## chalcopyrite-type zinc tin phosphide, missing P atom (v_P)
r2SCAN with HSE06 band edges results
unpaired-electron count n_unp at a net charge of +1: 0.00
unpaired-electron count n_unp at a net charge of 0: 1
unpaired-electron count n_unp at a net charge of -1: 0.00

## BaSb2O6 (barium antimonate) (space group P-31m), substitutional W on the Sb site (W_Sb)
r2SCAN with HSE06 band edges results
unpaired-electron count n_unp at a net charge of +1: 0.00
unpaired-electron count n_unp at a net charge of 0: 1

## Mg3V2O8 (magnesium orthovanadate) (space group R-3m), vanadium antisite on the Mg site
r2SCAN with HSE06 band edges results
unpaired-electron count n_unp at a net charge of +3: 0.00
unpaired-electron count n_unp at a net charge of +2: 1
unpaired-electron count n_unp at a net charge of +1: 2
unpaired-electron count n_unp at a net charge of 0: 3

## Li4GeO4 (lithium orthogermanate) (space group Cmcm), missing Ge atom (v_Ge)
r2SCAN with HSE06 band edges results
remark: further charges may be stable
unpaired-electron count n_unp at a net charge of +3: 1
unpaired-electron count n_unp at a net charge of +2: 0.00
unpaired-electron count n_unp at a net charge of +1: 1
unpaired-electron count n_unp at a net charge of 0: 0.00
unpaired-electron count n_unp at a net charge of -1: 1
unpaired-electron count n_unp at a net charge of -3: 1

## BaGa2Se4 (space group Cccm), substitutional K on the Ba site (K_Ba)
r2SCAN+rVV10 with HSE06 band edges results
remark: further charges may be stable
unpaired-electron count n_unp at a net charge of 0: 1
unpaired-electron count n_unp at a net charge of -1: 0.00

## Lu2O6W (space group P212121), substitutional Mn on the W site (Mn_W)
r2SCAN with HSE06 band edges results
unpaired-electron count n_unp at a net charge of +1: 2
unpaired-electron count n_unp at a net charge of 0: 3
unpaired-electron count n_unp at a net charge of -2: 3

## BaGeTeO6 (space group P312), Ba vacancy
r2SCAN with HSE06 band edges results
unpaired-electron count n_unp at a net charge of +4: 0.00
unpaired-electron count n_unp at a net charge of +3: 1
unpaired-electron count n_unp at a net charge of -1: 1
unpaired-electron count n_unp at a net charge of -2: 0.00

## Ca(OH)Cl (calcium hydroxychloride) (space group P63mc), substitutional Mn on the Ca site (Mn_Ca)
r2SCAN with HSE06 band edges results
unpaired-electron count n_unp at a net charge of +2: 3
unpaired-electron count n_unp at a net charge of +1: 4
unpaired-electron count n_unp at a net charge of 0: 5
unpaired-electron count n_unp at a net charge of -3: 4